Ti2BiSb3 [Fmm2] was studied in PBEsol, where its density of states within about 0.4 eV of the Fermi level equals 0.472 states/eV per atom.

Ga₆Zr₉HfO₂ [C2/m, No. 12] (middle pair) was studied in r²SCAN, where its density of states within about 0.4 eV of the Fermi level equals 0.539 states/eV per atom and its interaction energy of the pair (negative for attraction) equals 0.006 eV.

Co substituting for Fe in CuFeSb [R-3m] (1 in 8) was studied in r²SCAN, where its density of states within about 0.4 eV of the Fermi level equals 0.588 states/eV per atom, its spin polarisation near the Fermi level equals -32.39 %, its net spin moment of the cell equals 15.34 μB and its largest spin moment on one atom equals 2.416 μB.

ScPdNi4 [F-43m] was studied in r²SCAN+rVV10, where its density of states within about 0.4 eV of the Fermi level equals 1.153 states/eV per atom.